Computed values

Formula & Symmetry & Case & Theory & Remark & Result \\
\hline
ScRh$_3$C & #221 & - & r2SCAN & - & d$_{NN}$(Rh–C) 2.03 Å; d$_{NN}$(Sc–Rh) 2.88 Å \\
CaCrBr$_5$Cl & #1 & - & r²SCANh & - & largest on-site spin moment 2.857 μ_B \\
CsBeAs & #12 & - & r2SCAN & - & Be-site bond length averaged over the 5 nearest neighbours 2.243 Å \\
sulvanite Cu$_3$NbTe$_4$ & #215 & - & r2SCAN & - & lattice dilation term of the bandgap temperature coefficient at 300 K 0.06 meV/K; lattice expansion contribution to the zero-point renormalization of the band gap 6 meV; thermal expansion contribution to the band gap renormalization at 300 K (including zero-point expansion) 20 meV \\
ZrTaCo$_4$ & #216 & - & r2SCAN & - & compression modulus 199 GPa \\
Sr$_6$LaMn(BO$_3$)$_6$ & #2 & - & r²SCAN+U & - & crystal density 4.37 g/cc; energy relative to competing phases 5 meV atom⁻¹ \\
Co3RhTe8 & C2/m & - & r²SCAN+rVV10 & - & per-atom electron population of the occupied Co(3d) states 8.0; occupied Co 3d band center relative to the Fermi level -1.61 eV; per-atom electron population of the occupied Rh(4d) states 8.4; occupied Rh 4d band center relative to the Fermi level -2.74 eV; per-atom electron population of the occupied Te(5s) states 1.9; occupied Te 5s band center relative to the Fermi level -11.53 eV \\
Hf$_2$Mn & #164 & - & r2SCAN & - & optical dielectric constant (real part, 633 nm) -4.5; imaginary part of the relative permittivity at 633 nm 21 \\
Sr$_2$UNpO$_6$ & #14 & - & r²SCAN+U & - & electric field gradient (EFG) V$_{zz}$ at strontium nuclei -5.93 ×10²¹ V/m²; electric field gradient asymmetry η at the strontium nucleus 0.45; Sr NQCC (absolute value) 43.8 MHz; highest nuclear quadrupole resonance frequency of strontium 7.17 MHz \\
VCuZnAl & #99 & - & r2SCAN & - & Drude plasma frequency 3.94 eV; Fermi-surface rms average of v$_F$ 5.44 ×10⁵ m/s; electrical resistivity times electron MFP 17.7 ×10⁻¹⁶ Ω m²; lowest plasma frequency ω$_p$ 3.38 eV; maximum plasma frequency 4.20 eV; ρλ product along the best axis 15.2 ×10⁻¹⁶ Ω m² \\
In$_2$AlAs$_3$ & #44 & - & PBEsol & - & calculated minimum vertical band gap 0.295 eV \\
La$_2$RuZn & #11 & - & r2SCAN & - & Zn NQCC (absolute value) 11.6 MHz; highest nuclear quadrupole resonance frequency of zinc 3.44 MHz \\
Zr$_4$RhZn & #123 & - & r2SCAN & - & d$_{NN}$(Zr–Rh) 2.85 Å; d$_{NN}$(Zr–Zn) 2.92 Å \\
PdInF6 & P-1 & - & r2SCAN & - & rms atomic displacement of palladium per Cartesian direction at 0 K 0.035 Å; rms atomic displacement of indium per Cartesian direction at 0 K 0.037 Å; rms atomic displacement of fluorine per Cartesian direction at 0 K 0.066 Å \\
Sn in place of Ge at the interface of GaAs on Ge(001) & - & 0.78×10¹⁴ per cm² & r2SCAN & - & E$_{seg}$ (from bulk Ge) -0.20 eV; band line-up shift (GaAs minus Ge) -0.01 eV \\
Sr$_3$GeO$_5$ & #130 & oxygen-site vacancy (V$_\text{O}$), Wyckoff position 4c at (0.25, 0.25, 0.21) & r²SCAN with HSE06 band edges & further charges may be stable & luminescence band width at 300 K for capture of a hole by the defect with charge +1 0.61 eV \\